First-principles data

With DFT-r2SCAN, we obtain for Be2BCN (Pmmn) a cell volume of 145.0 Å³ and a number of atoms in the cell of 20. Calculations on Rb2Mg5Pb3 (I4/mmm) with DFT-r2SCAN yield a cell volume of 624.6 Å³ and a number of atoms in the cell of 20. With DFT-PBEsol, we obtain for Sc4Si2C (Fmmm) a cell volume (Z = 4) of 512.7 Å³. Calculations on RhPdZnIn (Cmm2) with DFT-PBEsol yield a cell volume of 120.1 Å³ and a number of atoms in the cell of 8. Calculations on TlSbI4 (Cmmm) with PET-OMAD-S (machine-learned potential) yield a cell volume (12 atoms) of 536.7 Å³. With r2SCAN+D4, we obtain for PtAu4H (P-3m1) a cell volume (Z = 2) of 177.8 Å³. Calculations on Mg2CdSn5Se8 (Pm) with rev-vdW-DF2 yield a cell volume (Z = 1) of 443.5 Å³. Calculations on Ti4N3 (Cmmm) with optB88-vdW yield a cell volume of 151.5 Å³ and a number of atoms in the cell of 14. With rMS-RPBEl, we obtain for Nb5W3 (Cmmm) a cell volume of 270.5 Å³ and a number of formula units Z of 2. With r2SCAN+rVV10, we obtain for Y8Au3Te4Se (R-3m) a cell volume (hexagonal axes) of 1308 Å³ and a number of formula units Z of 3. Calculations on Nb2Ti3Cu4 (P-3m1) with SevenNet-l3i5 (machine-learned potential) yield a cell volume (Z = 1) of 135.4 Å³ and a volume per atom of 15.05 Å³. Calculations on Cs2TeAt6 (I4/mmm) with DFT-PBEsol yield a cell volume of 829.7 Å³, a number of formula units Z of 2 and a volume per atom of 46.09 Å³. Calculations on SrSnP (P4/nmm) with DFT-r2SCAN yield a cell volume of 172.2 Å³ and a number of atoms in the cell of 6. With EAM (force field), we obtain for W2Mo (Fmmm) a cell volume of 190.1 Å³ and a number of atoms in the cell of 12. With DFT (LDA), we obtain for Ta3W2N5 (Amm2) a cell volume of 204.0 Å³ and a number of atoms in the cell of 20. With HSE06+D3, we obtain for TiP2S6 (R3) a cell volume (hexagonal axes) of 613.7 Å³ and a number of atoms in the cell of 27. Calculations on LiAlI4 (I-4) with DFT-PBEsol yield a cell volume (12 atoms) of 469.5 Å³ and a volume per atom of 39.12 Å³. With DFT-r2SCAN, we obtain for Au2Ti2Ta2N3 (R-3m) a cell volume (hexagonal axes) of 340.5 Å³ and a number of atoms in the cell of 27. Calculations on Li4Sc3InTe8 (C2/m) with DFT-HSE06 yield a cell volume (32 atoms) of 825.0 Å³. With MACE-MPA-0 (machine-learned potential), we obtain for LaScO3 (P2/m) a cell volume of 143.4 Å³ and a number of atoms in the cell of 10. Calculations on In (I4/mmm) with SevenNet-l3i5 (machine-learned potential) yield a cell volume of 55.37 Å³, a number of atoms in the cell of 2 and a volume per atom of 27.68 Å³. With DFT-r2SCAN, we obtain for HfMnSi (Pnma) a cell volume (Z = 4) of 187.6 Å³. Calculations on InAl2GaTeSe3 (Cm) with PET-OMat-S+D3(BJ) (machine-learned potential) yield a cell volume of 435.9 Å³, a number of atoms in the cell of 16 and a volume per atom of 27.25 Å³. With DFT-PBEsol, we obtain for SnSi2 (Fm-3m) a cell volume (12 atoms) of 270.9 Å³. Calculations on LaY2NC2 (P-3m1) with AM05 yield a cell volume of 99.84 Å³ and a number of formula units Z of 1. With DFT-r2SCAN, we obtain for AuAl (P4/nmm) a cell volume (Z = 2) of 67.01 Å³. Calculations on PtPdNi4 (F-43m) with MACE-MPA-0 (machine-learned potential) yield a cell volume (Z = 4) of 302.5 Å³ and a volume per atom of 12.60 Å³. With DFT-r2SCAN, we obtain for NaBiCd2Se4 (P-3m1) a cell volume (Z = 1) of 224.8 Å³. With rSCAN, we obtain for rock-salt TiN (Fm-3m) a cell volume (Z = 4) of 75.77 Å³ and a volume per atom of 9.472 Å³. With DFT-PBEsol, we obtain for Hf3GeO8 (Immm) a cell volume of 281.3 Å³, a number of atoms in the cell of 24 and a volume per atom of 11.72 Å³. Calculations on CsKAu2Cl8 (C2) with DFT-PBEsol yield a cell volume (24 atoms) of 710.9 Å³. Calculations on orthorhombic NiGe (Pnma) with DFT-PBE yield a cell volume (Z = 4) of 109.5 Å³ and a volume per atom of 13.69 Å³.